NbPtAl2 in P4/mmm, +0.75% uniaxial strain along [001] / PBEsol / softest optical mode frequency at q = 0 (negative if unstable) 87.59 1/cm
Zn3Sn2SiP6 in C2, on the lattice of Zn3SiGe2P6 / PBEsol / softest optical mode frequency at q = 0 (negative if unstable) 67.37 1/cm
NaLaVO4 in P4/nmm, -1.5% uniaxial strain along [001] / r²SCAN (remark: not the ground state) / softest optical mode frequency at q = 0 (negative if unstable) 68.14 1/cm
InGa3As2Sb2 in R3m / PBEsol / softest optical mode frequency at q = 0 (negative if unstable) 35.50 1/cm
Rb3YCl6 in R-3, on the lattice of Rb3YBr6 / PET-MAD-S 1.6 (machine-learned potential) / softest optical mode frequency at q = 0 (negative if unstable) 49.33 1/cm
TeS2 (tellurium disulfide) in R-3m, +3.6% uniaxial strain along [11-20] / r²SCAN+D3(BJ) / softest optical mode frequency at q = 0 (negative if unstable) -33.90 1/cm
Cd2Zn3S2Te3 in R3m, at 1 GPa / MACE-MPA-0 (machine-learned potential) / softest optical mode frequency at q = 0 (negative if unstable) 22.20 1/cm
Pd2CuSn in I4/mmm, -3% biaxial strain in the (010) plane / r²SCAN / softest optical mode frequency at q = 0 (negative if unstable) 98.44 1/cm